Simulation summary

ZnPdMgSr in No. 160 by r2SCAN meta-GGA -> Sr-4d N(E_F) per eV per Sr atom 0.62, Pd-4d N(E_F) per eV per Pd atom 0.13, Zn-3d N(E_F) per eV per Zn atom 0.005